Computed values

- K4B2O5 in C2/c: r2SCAN meta-GGA volume of the unit cell 670.1 Å³, number of atoms in the cell 44
- divanadium phosphide in Pnma: DFT (PBE) conventional cell volume (12 atoms) 152.6 Å³
- molybdenum tungsten zirconium sulfide MoWZr2S8 in P3m1: r2SCAN+D3(BJ) unit-cell volume (12 atoms) 240.8 Å³
- thallium vanadium oxide Tl2V3O7 in P31c: r2SCAN+U cell volume V (Z = 6) 1167 Å³, volume per atom 16.21 Å³
- cesium lead thallium bromide CsPbTlBr6 in P312: SevenNet-0 (machine-learned potential) unit-cell volume (9 atoms) 409.2 Å³, volume per atom 45.47 Å³
- InAl3P3As in P3m1: r2SCAN+D3(BJ) volume of the conventional unit cell 176.6 Å³, number of formula units Z 1
- DyCoSi in P4/nmm: PET-OMat-S (machine-learned potential) unit-cell volume (Z = 2) 103.9 Å³
- silver zinc lead selenide Ag2ZnPbSe4 in I-4: GAM unit cell volume (Z = 2) 482.6 Å³
- mercury beryllium telluride Hg2BeTe3 in Cc: HSE06 hybrid DFT unit-cell volume (24 atoms) 724.8 Å³, volume per atom 30.20 Å³
- Ba2CaCu2Tl2O8 in I4/mmm: r2SCAN meta-GGA unit-cell volume (Z = 2) 443.8 Å³, volume per atom 14.79 Å³
- calcium selenide Ca3Se4 in P-3m1: r2SCAN meta-GGA cell volume V 194.5 Å³, number of formula units Z 1
- HfZr2O6 in C2: revPBE unit cell volume 459.8 Å³, number of atoms in the cell 18, volume per atom 25.54 Å³
- zinc blende Si0.5Ge0.5 in F-43m: DFT (PBEsol) unit cell volume 169.9 Å³, number of atoms in the cell 8, volume per atom 21.24 Å³
- GaAlSb2 in R3m: DFT-LDA volume of the conventional unit cell (hexagonal axes) 674.1 Å³, number of atoms in the cell 24
- Ca3LaAu2 intermetallic in Pmc2_1: r2SCAN meta-GGA unit cell volume 363.0 Å³, number of formula units Z 2
- HgPb3Se3Te in R3m: PET-OMAD-S (machine-learned potential) cell volume V (hexagonal axes) 731.2 Å³, number of formula units Z 3